First-principles data

When ZrI2 (zirconium(II) iodide) (R-3m) is calculated with DFT-HSE06, the theoretical smallest direct band-gap energy E_g,dir is 1.61 eV. In experiments on ZrI2 (α (β-MoTe2 type), P21/m), the band gap is 0.1 eV (approximate, electrical). When Mo4O11 (Pc) is calculated with DFT-HSE06, the theoretical smallest direct band-gap energy E_g,dir is 0.70 eV. We ran DFT-HSE06 on V2O3F3 (P1) and found that its theoretical smallest direct band-gap energy E_g,dir is 2.41 eV. When Ag2Mg3Cl8 (C2/m) is calculated with DFT-HSE06, the theoretical smallest direct band-gap energy E_g,dir is 4.62 eV and the theoretical E_g (with SOC) is 4.58 eV. When C14H24Br3CoN4 (P-1) is calculated with DFT-HSE06, the theoretical smallest direct band-gap energy E_g,dir is 2.56 eV and the theoretical E_g (with SOC) is 2.38 eV. We ran DFT-r2SCAN on K2(HCO3)F·H2O (P21/m) and found that its theoretical smallest direct band-gap energy E_g,dir is 5.58 eV. We ran optB86b-vdW on rutile GeO2 (P42/mnm) and found that its theoretical smallest direct band-gap energy E_g,dir is 1.49 eV. Experimentally, it has a band gap of 4.6 eV (rutile). When PbSi2O5 (Pnna) is calculated with DFT-HSE06, the theoretical smallest direct band-gap energy E_g,dir is 5.60 eV and the crystal density is 4.91 g/cm3. We ran r²SCAN+rVV10 on Cu2ZnGeTe2S2 (P1) (no spin) and found that its theoretical smallest direct band-gap energy E_g,dir is 0.57 eV. When SrPb5S6 (C2/m) is calculated with DFT-HSE06, the theoretical smallest direct band-gap energy E_g,dir is 1.49 eV, the theoretical E_g (with SOC) is 1.01 eV and the theoretical SOC-corrected minimum direct gap is 1.01 eV. We ran DFT-HSE06 on okayamalite (Ca2SiB2O7) and found that its theoretical smallest direct band-gap energy E_g,dir is 7.86 eV and its theoretical E_g (with SOC) is 7.72 eV. We ran DFT-HSE06 on Zn3Mn2O7 (Cmc21) and found that its theoretical smallest direct band-gap energy E_g,dir is 2.08 eV.